First-principles data

Y4RuNi3 (I4/mmm), I4/mmm order with 50% unlike pairs | DFT-r2SCAN | density of states within about 0.4 eV of the Fermi energy 0.593 states/eV per atom | energy relative to the P4/mmm ordering 8.109 meV/atom
Ba3MgGe2 (Pn-3m) | SOGGA | density of states within about 0.4 eV of the Fermi energy 0.711 states/eV per atom
Sr2Au5Al5 (Pmmm), Ga dopant on an Al site (next to 3 Al and 5 Au), 1 of 10 replaced | DFT-HSE06 | density of states within about 0.4 eV of the Fermi energy 0.316 states/eV per atom
ZrGe5As8 (I-4) | revTPSS | density of states within about 0.4 eV of the Fermi energy 0.329 states/eV per atom
NbCo2Cu (Fm-3m), neutral Co vacancy, 32-atom cell | DFT (LDA) | density of states within about 0.4 eV of the Fermi energy 0.699 states/eV per atom
Mo2CrIr5 (Amm2), neutral C at an interstitial site, simulation box of 32 atoms | DFT-HSE06 | density of states within about 0.4 eV of the Fermi energy 0.469 states/eV per atom
HfNbZr2Ti4As4 (Amm2) | DFT-r2SCAN | density of states within about 0.4 eV of the Fermi energy 0.575 states/eV per atom
NiAu2Zn (P4/mmm) | optB86b-vdW (remark: doubtful) | density of states within about 0.4 eV of the Fermi energy 0.457 states/eV per atom
BaSrNi2Si2 (Imma) | AM05 | density of states within about 0.4 eV of the Fermi energy 0.698 states/eV per atom
ω-tungsten diboride, Cd dopant on a W site, 1 of 16 replaced | DFT-r2SCAN | density of states within about 0.4 eV of the Fermi energy 0.253 states/eV per atom
Sc8SnSb5 (I-4), neutral N interstitial, 28-atom cell | DFT-PBEsol | density of states within about 0.4 eV of the Fermi energy 0.811 states/eV per atom
AlB2-type hafnium diboride (P6/mmm), Cd dopant on a Hf site, 1 of 8 replaced | rev-vdW-DF2 | density of states within about 0.4 eV of the Fermi energy 0.126 states/eV per atom